crystal  space group  system  theory  remark  result  expt.
Ga3CuZr4  Pmm2, orthorhombic  -  DFT-r2SCAN  -  ΔE_hull 48 meV per atom; atomisation energy per atom 4.94 eV per atom; DOS at the Fermi level 0.88 per eV per atom; unrenormalised electronic heat capacity coefficient 16.56 mJ/(mol K²); density 7.00 g/cm^3  -
Mg2HfZn6  Immm  -  DFT-r2SCAN  -  ΔE_hull 113 meV per atom; atomisation energy per atom 2.17 eV per atom; DOS at the Fermi level 0.33 per eV per atom; unrenormalised electronic heat capacity coefficient 7.02 mJ/(mol K²); density 6.96 g/cm^3; formation energy per atom including spin-orbit coupling -0.101 eV per atom  -
LiTbSe2  R-3m  -  DFT-r2SCAN  -  phonon contribution to the entropy (T = 50 K) 18.0 J/(mol K); phonon contribution to the entropy (T = 100 K) 55.6 J/(mol K); phonon contribution to the entropy (T = 200 K) 113.6 J/(mol K); phonon contribution to the entropy (T = 298 K) 150.8 J/(mol K); phonon contribution to the entropy (T = 600 K) 219.2 J/(mol K); phonon contribution to the entropy (T = 1000 K) 269.6 J/(mol K)  -
ScGdBr6  C2, monoclinic  -  r²SCAN+rVV10  -  phonon contribution to the entropy (T = 50 K) 73.6 J/(mol K); phonon contribution to the entropy (T = 100 K) 160.8 J/(mol K); phonon contribution to the entropy (T = 200 K) 279.2 J/(mol K); phonon contribution to the entropy (T = 298 K) 355.2 J/(mol K); phonon contribution to the entropy (T = 600 K) 492.0 J/(mol K); phonon contribution to the entropy (T = 1000 K) 592.8 J/(mol K)  -
Rh2Ni3  -  (0001) film, about 10 Å thick ({111} on the underlying cubic axes), with Co for the outermost Ni  PBEsol+DMFT  -  Sommerfeld constant 132.20 mJ/(mol K²)  -
Ti2ZrY3N6  C2/m, monoclinic  -  PBEsol+DMFT  -  Sommerfeld constant 10.57 mJ/(mol K²)  -
SnPd9Ta2  P4/mmm, tetragonal  -  DFT-r2SCAN  -  ΔE_hull 55 meV per atom; atomisation energy per atom 5.11 eV per atom; DOS at the Fermi level 0.59 per eV per atom; unrenormalised electronic heat capacity coefficient 16.6 mJ/(mol K²); density 12.8 g/cm^3; formation energy per atom including spin-orbit coupling -0.437 eV per atom  -
zinc blende indium phosphide (InP)  F-43m, cubic  -  r²SCAN+rVV10  -  phonon contribution to the entropy (T = 50 K) 9.0 J/(mol K); phonon contribution to the entropy (T = 100 K) 22.8 J/(mol K); phonon contribution to the entropy (T = 200 K) 46.2 J/(mol K); phonon contribution to the entropy (T = 298 K) 63.4 J/(mol K); phonon contribution to the entropy (T = 600 K) 96.2 J/(mol K); phonon contribution to the entropy (T = 1000 K) 121.4 J/(mol K)  standard entropy 59.8 J/(mol K) (298 K)
Mg2La2Te5  P-4m2, tetragonal  -  PET-MAD, harmonic, at constant volume, on a structure that the potential relaxed and DFT didn't  -  harmonic heat capacity at 298 K by a learned potential 216.0 J/(mol K)  -
ZnPt5Pd4  P4/mmm, tetragonal  -  DFT-r2SCAN  -  ΔE_hull 27 meV per atom; atomisation energy per atom 4.78 eV per atom; DOS at the Fermi level 1.44 per eV per atom; unrenormalised electronic heat capacity coefficient 34.0 mJ/(mol K²); density 16.36 g/cm^3; formation energy per atom including spin-orbit coupling -0.152 eV per atom  -
FeRh2Se4  Cm  -  DFT-r2SCAN  -  ΔE_hull 45 meV per atom; atomisation energy per atom 4.10 eV per atom; DOS at the Fermi level 0.23 per eV per atom; unrenormalised electronic heat capacity coefficient 3.78 mJ/(mol K²); density 7.47 g/cm^3  -
AuBi2As  R3m  -  r²SCAN+rVV10  -  ΔE_hull 115 meV per atom; atomisation energy per atom 2.90 eV per atom; DOS at the Fermi level 0.38 per eV per atom; unrenormalised electronic heat capacity coefficient 3.60 mJ/(mol K²); density 11.09 g/cm^3; formation energy per atom including spin-orbit coupling 0.145 eV per atom  -
amorphous Fe50B25Ni25  -  -  DFT-r2SCAN  a learned potential made the glass  vibrational contribution to the entropy at 300 K 2.92 k_B per atom; E_ZPE 51.5 meV per atom  -
Ti5N4  I4/m, tetragonal  -  a learned potential, quasi-harmonic to first order, at constant pressure, without any electrons' part, on a structure that the potential relaxed and DFT didn't  -  constant-pressure heat capacity at 300 K from a machine-learning potential 165.6 J/(mol K)  -
Zn5Au7La  Imm2, orthorhombic  -  DFT-r2SCAN  -  ΔE_hull 20 meV per atom; atomisation energy per atom 3.11 eV per atom; DOS at the Fermi level 0.34 per eV per atom; unrenormalised electronic heat capacity coefficient 10.4 mJ/(mol K²); density 13.48 g/cm^3; formation energy per atom including spin-orbit coupling -0.401 eV per atom  -
Rh2Te  P-62m, hexagonal  -  DFT-r2SCAN  -  ΔE_hull 82 meV per atom; atomisation energy per atom 4.57 eV per atom; DOS at the Fermi level 0.38 per eV per atom; unrenormalised electronic heat capacity coefficient 2.70 mJ/(mol K²); density 11.04 g/cm^3; formation energy per atom including spin-orbit coupling -0.167 eV per atom  -